With r²SCAN, we obtain for Ga12Zn7Mg in R-3 an E_hull of 109 meV per atom, a cohesive energy (E_coh) of 2.22 eV per atom, an electronic DOS g(EF) of 0.34 per eV per atom, a bare linear specific-heat coefficient γb of 15.8 mJ/(mol K²) and a mass density of 6.29 g cm⁻³.

With r²SCAN, we obtain for Fe9Hf2Y in R-3m an E_hull of 1 meV per atom, a cohesive energy (E_coh) of 5.04 eV per atom, an electronic DOS g(EF) of 0.45 per eV per atom, a bare linear specific-heat coefficient γb of 12.7 mJ/(mol K²), a mass density of 9.08 g cm⁻³ and a formation energy with SOC of -0.137 eV per atom.

With r²SCAN, we obtain for SnAlHf4N2 in P-6m2 an E_hull of 69 meV per atom, a cohesive energy (E_coh) of 6.36 eV per atom, an electronic DOS g(EF) of 0.33 per eV per atom, a bare linear specific-heat coefficient γb of 6.16 mJ/(mol K²), a mass density of 11.46 g cm⁻³ and a formation energy with SOC of -1.127 eV per atom.

Calculations on Ti2TaS2Se4 in Cm with PBEsol+DMFT yield a coefficient of the T-linear term in the electronic heat capacity of 11.448 mJ/(mol K²).